DFT results

| Crystal | Symmetry | Functional | Result |
|---|---|---|---|
| Y2MgPd3 | P-3m1 | r2SCAN | ε″ (interband, 3 eV) 5.4; ε″ (interband, 5 eV) 7.0 |
| Dy2Si4Ti3 | P41212, #92 | r2SCAN | ε″ (interband, 3 eV) 13; ε″ (interband, 5 eV) 11 |
| CoGeLi | P4/nmm, #129 | r2SCAN | ε″ (interband, 0.5 eV) 10; ε″ (interband, 0.75 eV) 18; ε″ (interband, 1 eV) 19; ε″ (interband, 1.25 eV) 19; ε″ (interband, 1.5 eV) 31; ε″ (interband, 2 eV) 18 |
| CuGaMgPt | F-43m, #216 | r2SCAN | ε″ (interband, 3 eV) 13; ε″ (interband, 5 eV) 6.4 |
| Nb3In | Pm-3n | r2SCAN | ε″ (interband, 3 eV) 20; ε″ (interband, 5 eV) 8.3 |
| GaMnPtRh | I-4m2, #119 | r2SCAN | ε″ (interband, 0.5 eV) 7.5; ε″ (interband, 0.75 eV) 16; ε″ (interband, 1 eV) 45; ε″ (interband, 1.25 eV) 46; ε″ (interband, 1.5 eV) 37; ε″ (interband, 2 eV) 28 |
| AlSc2Ti | P4/mmm, #123 | r2SCAN | ε″ (interband, 3 eV) 12; ε″ (interband, 5 eV) 5.6 |
| ordered Sr0.75Ca0.25Au | Im-3m, #229 | r2SCAN | ε″ (interband, 0.5 eV) 13; ε″ (interband, 0.75 eV) 5.6; ε″ (interband, 1 eV) 4.6; ε″ (interband, 1.25 eV) 4.5; ε″ (interband, 1.5 eV) 4.5; ε″ (interband, 2 eV) 4.0 |